- Ni2MnSb (L21, Fm-3m, 16 atoms per cell, 298 K): unit cell volume (measured) 216.4 Å³